Computed values

When WSi$_3$ in I4/mmm, No. 139 is calculated with DFT (r2SCAN), the volume of the conventional unit cell is 233.6 Å³ and the number of formula units Z is 4.
We ran r2SCAN+rVV10 on NiSc$_2$Si in Fm$\bar{3}$m, No. 225 and found that its volume of the unit cell (Z = 4) is 263.8 Å³.
We ran DFT-PBEsol on TlKCl$_2$ in P$\bar{3}$m1, No. 164 and found that its cell volume (Z = 1) is 124.6 Å³ and its volume per atom is 31.15 Å³.
We ran DFT (LDA) on ZnSr$_2$O$_2$I$_2$ in C2/m, No. 12 and found that its unit cell volume is 320.3 Å³ and its number of atoms in the cell is 14.
We ran r2SCAN+rVV10 on RbCdAs in P63/mmc and found that its unit cell volume is 188.6 Å³ and its number of formula units Z is 2.
When Sc2ZnIn in Fm-3m is calculated with LAK, the unit cell volume is 344.4 Å³ and the number of formula units Z is 4.
When C$_{13}$H$_{15}$FN$_2$O$_2$ in C2/c, No. 15 is calculated with r2SCAN+rVV10, the volume of the conventional unit cell is 1142 Å³, the number of formula units Z is 4 and the volume per atom is 8.650 Å³.
When PbNaKF$_6$ in P$\bar{3}$1c, No. 163 is calculated with DFT (r2SCAN), the conventional cell volume (18 atoms) is 324.0 Å³.
When Cd$_4$Se$_3$S in P$\bar{4}$3m, No. 215 is calculated with PET-OMat-S+D3(BJ) (machine-learned potential), the unit cell volume is 222.3 Å³ and the number of formula units Z is 1.
We ran DFT-PBEsol on Ta$_3$AlC$_4$ in C2/m, No. 12 and found that its volume of the conventional unit cell (16 atoms) is 170.3 Å³.
When VBiO$_3$F in P2$_1$/c, No. 14 is calculated with r2SCAN+U, the conventional cell volume is 331.0 Å³ and the number of atoms in the cell is 24.
When VTiPb$_3$SrO$_8$ in Amm2, No. 38 is calculated with DFT (r2SCAN), the unit cell volume (Z = 2) is 389.1 Å³.
We ran DFT (r2SCAN) on CaCl2 in Fm-3m and found that its unit cell volume (12 atoms) is 301.4 Å³.
When antifluorite potassium hexachloroplatinate is calculated with DFT-PBE, the volume of the conventional unit cell (Z = 4) is 1001 Å³.
We ran r2SCAN+rVV10 on BN (boron nitride) in P$\bar{6}$m2, No. 187 and found that its cell volume is 35.23 Å³ and its number of atoms in the cell is 4.
When ScGaN2 in R3m is calculated with optB88-vdW, the volume of the unit cell (hexagonal axes) is 314.8 Å³ and the number of formula units Z is 6.
We ran DFT-PBE on AuKSe$_2$ in P4/mbm, No. 127 and found that its conventional cell volume is 234.6 Å³, its number of formula units Z is 2 and its volume per atom is 29.32 Å³.
When NiCoNb in Cmcm, No. 63 is calculated with DFT-PBEsol, the unit cell volume is 151.6 Å³, the number of formula units Z is 4 and the volume per atom is 12.63 Å³.
We ran r2SCAN+rVV10 on AlBeHgCuTe$_4$ in I$\bar{4}$, No. 82 and found that its unit-cell volume (16 atoms) is 438.9 Å³ and its volume per atom is 27.43 Å³.
We ran MACE-MPA-0 (machine-learned potential) on CuCd$_2$ in P4/mmm, No. 123 and found that its cell volume V is 109.3 Å³ and its number of atoms in the cell is 6.
When Hf$_2$CaSnO$_6$ in Amm2, No. 38 is calculated with DFT (r2SCAN), the conventional cell volume (20 atoms) is 277.9 Å³ and the volume per atom is 13.89 Å³.
When Zn$_2$Cu$_2$Ca$_3$Sb$_4$ in P$\bar{3}$m1, No. 164 is calculated with DFT (r2SCAN), the unit-cell volume (Z = 1) is 267.3 Å³.
We ran r2SCAN+rVV10 on KSbTeO6 in P312 and found that its unit-cell volume (9 atoms) is 139.4 Å³ and its volume per atom is 15.49 Å³.
When PdPtSr$_4$ in C2/m, No. 12 is calculated with DFT (r2SCAN), the unit cell volume is 474.3 Å³ and the number of formula units Z is 2.
We ran DFT-PBEsol on GaAuNI in R3m, No. 160 and found that its unit cell volume (hexagonal axes, Z = 3) is 246.8 Å³.
We ran PET-OMat-S (machine-learned potential) on AlInCu$_2$Se$_4$ in I$\bar{4}$2m, No. 121 and found that its unit cell volume is 378.6 Å³ and its number of formula units Z is 2.
We ran PBE+D3(BJ) on HfTaSe$_4$ in P$\bar{6}$m2, No. 187 and found that its unit cell volume (6 atoms) is 132.9 Å³.
We ran DFT (LDA) on W3MoTe8 in P-6m2 and found that its volume of the unit cell is 286.0 Å³, its number of formula units Z is 1 and its volume per atom is 23.83 Å³.
When AlLaS$_2$ in Pmn2$_1$, No. 31 is calculated with HISS, the unit cell volume is 173.7 Å³, the number of atoms in the cell is 8 and the volume per atom is 21.71 Å³.
When Te$_2$MoO$_9$ in Cmmm, No. 65 is calculated with SevenNet-l3i5 (machine-learned potential), the volume of the conventional unit cell (24 atoms) is 363.3 Å³.
We ran DFT-PBEsol on ScWN3 in Ama2 and found that its unit cell volume (Z = 4) is 260.6 Å³ and its volume per atom is 13.03 Å³.
We ran r2SCAN+U on Sr2YNpO6 in P21/c and found that its unit cell volume is 305.2 Å³ and its number of atoms in the cell is 20.